DFT results

| compound | space group | case | experiment | functional | remark | result |
|---|---|---|---|---|---|---|
| AlBaGaSe$_4$ | P4/nbm, no. 125 | for T = 600 K | - | r²SCAN+rVV10 | - | median group velocity of heat-carrying phonons along the direction of highest thermal conductivity 1.6 km s⁻¹; median τ of heat-carrying phonons along the κ$_{max}$ direction 4.6 ps |
| Si2(CN2)N2 | Aea2 | C 1s core level | - | HSE06 | - | E$_B$ measured from E$_{VBM}$ 284.97 eV |
| HHgNO$_4$ | P2$_1$/c, no. 14 | Li dopant on a Hg site | - | r²SCAN+rVV10 with HSE06 band edges | - | ZPL position for electron capture by a center of charge 0 2.34 eV; relaxation energy E$_{rel}$ (electron capture, initial charge 0) 1.17 eV; mean phonon energy ħω for electron capture at q = 0 62 meV; emission maximum assuming radiative electron capture by a center of charge 0 1.17 eV; 300 K emission peak width (FWHM) for capture of a CBM electron by the 0 charge state 0.70 eV |
| Bi$_2$In$_4$PSb | I-4, no. 82 | (001)-plane biaxial strain: +2% | - | MACE-MPA-0 (machine-learned potential) | - | average volume per atom 35.4 Å³/atom |
| I41/amd MoB(001) on Fm-3m TiN(100) | - | - | - | r²SCAN+rVV10 | - | work of separation (WoS) 3.43 J m⁻²; minimum atom–atom distance between film and substrate 2.16 angstrom; contact potential 1.98 eV |
| Ag$_2$Au$_3$In$_5$Ni$_2$ | Imm2, no. 44 | - | - | PBEsol | - | average volume per atom 17.8 Å³/atom |
| D022 Al$_3$Zr | - | - | Al3Zr (tetragonal, I4/mmm): Young's modulus 196 GPa | r²SCAN | - | density of states within about 0.2 eV of the Fermi energy 0.320 states/eV per atom; mean magnitude of the group velocity on the Fermi surface 6.405 10⁵ m/s; Hill shear modulus 90.91 GPa; Young's modulus E in the Hill approximation 213.8 GPa; elastic tensor component C$_{11}$ 200.4 GPa; elastic tensor component C$_{12}$ 91.93 GPa |
| NdMo6Se8 | R-3 | - | - | r²SCAN | - | Bader volume averaged over Nd sites 20.4 Å³; Bader volume averaged over Mo sites 14.2 Å³; Bader volume averaged over Se sites 26.2 Å³ |
| 2H-SnS2 | P-3m1 | Ga on Sn's site, in the growth that favours it most | - | r²SCAN+rVV10 with HSE06 band edges | - | ΔH$_f$ (E$_F$ = E$_{VBM}$ + E$_g$/2) 1.05 eV |
| CrZrV2O6 | R3 | - | - | r²SCAN, from the elastic constants | - | compressional wave speed in the polycrystal 7.81 km s⁻¹; v$_t$ (polycrystal) 4.09 km s⁻¹; Debye temperature (T$_D$) derived from the elastic tensor 616 K |
| Sn3WO6 | C2/c | - | - | r²SCAN+rVV10 | - | bulk/shear modulus ratio 1.75; speed of sound (longitudinal) 3.03 km s⁻¹; transverse acoustic velocity 1.72 km s⁻¹; v$_m$ 1.92 km s⁻¹; Debye temperature 225 K; minimum lattice thermal conductivity κ$_{min}$ 0.56 W/mK |
| Ag$_2$Ge$_4$NbZr | P4mm, no. 99 | - | - | r²SCAN | - | average volume per atom 17.4 Å³/atom |
| NbW2Mo8 | C2/m | (100) surface, 16.8 Å film | - | PBEsol | - | workfunction 4.12 eV |
| Na$_3$Sb$_2$ScSe$_6$ | C2/m, no. 12 | - | - | HSE06 | - | calculated energy gap 1.71 eV |
| Bi$_3$Mn$_2$O$_7$ | P2$_1$, no. 4 | - | - | r²SCAN+U shifted to the HSE06 gap | - | static refractive index n(0) 2.36; ε$_∞$ 5.57; n at 589 nm 2.51; static electronic birefringence 0.103; birefringence value (Δn) at λ = 589 nm 0.183; E$_{onset}$ (direct absorption, α = 1/μm) 2.72 eV |
| CrGa$_4$ | Im-3m, no. 229 | - | - | r²SCAN | may be too low, without LO-TO splitting | maximum phonon frequency 384 1/cm |
| RbAgIBr6 | Imm2 | - | - | r²SCAN+rVV10 shifted to the HSE06 gap | - | calculated offset of the absorption onset above the band gap 0.18 eV; E$_{onset}$ (direct absorption, α = 10/μm) 1.28 eV |
| InTaO$_4$ (11-1) [P2/c] covered by ZnWO$_4$ (111) [P2/c] | - | - | - | r²SCAN+rVV10 with HSE06 band edges | - | valence-band offset (film minus the substrate) 0.156 eV; conduction-band offset (film minus the substrate) -0.855 eV |
| NaP$_3$Si$_2$ | C2, no. 5 | - | - | r²SCAN | - | E_above_hull 0.0 meV atom⁻¹; atomization energy per atom 3.80 eV atom⁻¹; volumetric mass density 2.29 g/cm3 |
| STcTe | F-43m, no. 216 | - | - | r²SCAN | - | optical dielectric constant (real part, 633 nm) 13; ε$_2$ at 633 nm 17 |
| GeN$_6$Sr$_7$ | Pbcn, no. 60 | - | - | r²SCAN | - | elastic stiffness constant C$_{44}$ 39.9 GPa; elastic stiffness constant C$_{55}$ 49.2 GPa; elastic stiffness constant C$_{66}$ 39.3 GPa |
| Ba5In4Bi5 | P4nc | - | - | r²SCAN+rVV10 | - | Bader volume averaged over Ba sites 30.4 Å³; Bader volume averaged over In sites 29.5 Å³; Bader volume averaged over Bi sites 47.8 Å³ |
| Be$_3$S$_5$SeZn$_3$ | P3m1, no. 156 | (0001)-plane biaxial strain: +2%, cell clamped out of plane | - | B1WC | - | calculated minimum vertical band gap 3.267 eV |
| NH4Cl | P-43m | - | - | revPBE+D3 | - | elastic tensor component C$_{33}$ 48.6 GPa; elastic tensor component C$_{44}$ 16.0 GPa; elastic tensor component C$_{66}$ 16.0 GPa |